Simulation summary

triclinic WCuO4 [P-1, #2], on the r2SCAN+U structure | G₀W₀@r2SCAN+U with spin-orbit coupling | computed band gap: 3.57 eV [experiment: band gap = 2.25 eV]
Zr3Lu4O12 [P-1, #2], n-type conduction | r2SCAN+SOC | Seebeck coefficient at 900 K and a carrier concentration of 1e+18 cm⁻³: -740 μV/K | Seebeck coefficient at 900 K and a carrier concentration of 1e+19 cm⁻³: -542 μV/K | Seebeck coefficient at 900 K and a carrier concentration of 1e+20 cm⁻³: -345 μV/K | Seebeck coefficient at 900 K and a carrier concentration of 1e+21 cm⁻³: -155 μV/K
ThBaSb2 [R-3m, #166] | r2SCAN+SOC | valence-band split-off energy: 0.56 eV | spin splitting of the valence band: 0.00 meV | α (VB spin splitting): 0.00 eV Å | energy separation of the spin-split conduction bands: 0.00 meV | spin-splitting coefficient αCB: 0.00 eV Å
PdZnSb2 [P-3m1] | vdW-DF2 | cell volume per atom: 25.2 Å³ per atom
Cu3AgF9 [P21/m, #11] | r2SCAN | stiffness matrix element C11: 114 GPa | stiffness matrix element C12: 45.2 GPa | stiffness matrix element C13: 62.1 GPa | stiffness matrix element C22: 143 GPa | stiffness matrix element C23: 31.4 GPa | stiffness matrix element C33: 116 GPa
ZnCd4S5 [R3m, #160] | derived from G₀W₀@HSE06 | G0W0 correction to the HSE06 band gap: 0.49 eV
Ti3B4 [Immm, #71] | r2SCAN | ΔHf: -0.99 eV per atom
WPdRb2S4 [Fddd, #70] | r2SCAN+SOC | spin splitting of the valence band: 0.00 meV | α (VB spin splitting): 0.00 eV Å | energy separation of the spin-split conduction bands: 0.00 meV | spin-splitting coefficient αCB: 0.00 eV Å
lapieite (NiCuSbS3), +1% biaxial strain in the (001) plane, other dimensions held | r2SCAN | strain energy per atom: 1.226 meV atom⁻¹ | average in-plane stress (tensile positive): 1.203 GPa
Sn2Ir2Ba [I4/mmm, #139] | r2SCAN | real relative permittivity (n² − k²) at 633 nm: 4.5 | ε2 at 633 nm: 14
NaGeCO7P [P21/m, #11] | r2SCAN | mean Bader atomic volume of sodium: 9.8 Å^3 | mean Bader atomic volume of germanium: 6.0 Å^3 | mean Bader atomic volume of carbon: 3.2 Å^3 | mean Bader atomic volume of phosphorus: 2.7 Å^3 | mean Bader atomic volume of oxygen: 15.6 Å^3
BaMn3O6 [C2/m] | r2SCAN | bulk modulus B: 140 GPa
MgCd2STe2 [Cm] | OFR2 (remark: doubtful) | hole effective mass mh* harmonically averaged over directions: 0.313 m_e
InPd3Ca3 [Cmcm, #63] | r2SCAN | cell volume per atom: 23.3 Å³ per atom
Ni3Co2Th [Cmmm, #65] | r2SCAN | theoretical density: 10.45 g/cm3 | decomposition energy ΔEd (compound minus competing phases): 18 meV atom⁻¹ | cohesive energy: 5.13 eV per atom | density of states at the Fermi level: 0.81 per eV per atom
WMgB4 [P6/mmm, #191] | r2SCAN | W 5d orbital occupancy per atom: 4.8 | centroid of the occupied W 5d PDOS (EF = 0): -4.62 eV | B 2p orbital occupancy per atom: 2.7 | centroid of the occupied B 2p PDOS (EF = 0): -5.75 eV